At the r2SCAN meta-GGA level, RbSn₂Ta₃O₁₀ in Amm2, No. 38 shows a total spin moment per formula unit of 0.00 μB.
According to r2SCAN+rVV10, BiNbSbSe₆ in P1̄, No. 2 has a total spin moment per formula unit of 0.00 μB.
According to r2SCAN meta-GGA, Sn₂GeO₄ in P4₂/mbc, No. 135 has a total spin moment per formula unit of 0.00 μB.
At the r2SCAN meta-GGA level, Hf₈Ga₃Ge₁₁BiTe in Amm2, No. 38 shows a total spin moment per formula unit of 0.00 μB.
At the r2SCAN meta-GGA level, Cs2CaH4 in I4/mmm shows a total spin moment per formula unit of 0.00 μB.
According to r2SCAN meta-GGA, Fe₆AlSn in P6̄m2, No. 187 has a total spin moment per formula unit of 15.4 μB.
At the DFT (PBEsol) level, CoNiCuAl₃ in P4mm, No. 99 shows a total spin moment per formula unit of 0.35 μB.
At the r2SCAN meta-GGA level, Mn₄FeSi₃ in P3̄1m, No. 162 shows a total spin moment per formula unit of 13.62 μB.
At the r2SCAN+U level, ilmenite-type manganese metagermanate in R3̄, No. 148 shows a total spin moment per formula unit of 0.00 μB.
According to r2SCAN+D4, Lu₂(CN₂)Cl₄ in C2/m, No. 12 has a total spin moment per formula unit of 0.00 μB.
At the vdW-DF-cx level, KFeO2 in Pbca (remark: in its own antiferromagnetic order) shows a total spin moment per formula unit of 0.00 μB.
At the r2SCAN meta-GGA level, BaCa2H6 in P-62m shows a total spin moment per formula unit of 0.00 μB.
At the r2SCAN+U level, CuGe₇V₁₆O₄₈ in P1̄, No. 2 (remark: the magnetic order is undecided) shows a total spin moment per formula unit of 13.00 μB.
According to r2SCAN+rVV10, Sr₂Ag₄Nb₃O₁₀ in Cmmm, No. 65 has a total spin moment per formula unit of 0.00 μB.
At the r2SCAN meta-GGA level, ScInN2 in I41/amd shows a total spin moment per formula unit of 0.00 μB.
According to r2SCAN meta-GGA, orthorhombic copper cadmium germanium sulfide has a total spin moment per formula unit of 0.00 μB.